Simulation summary

When a monoclinic Bi2In4S9 (101)/monoclinic hexaindium heptasulfide (101) heterostructure is calculated with r²SCAN+rVV10 with HSE06 band edges, the valence band offset (Bi2In4S9 relative to In6S7) is -1.21 eV.

When a cubic rubidium oxide (110)/tetragonal Ga2AsP (100) [zincblende (110)] heterostructure is calculated with r²SCAN+rVV10 with HSE06 band edges, the valence band offset (Rb2O relative to Ga2AsP) is 0.43 eV and the conduction band offset (Rb2O relative to Ga2AsP) is 1.41 eV.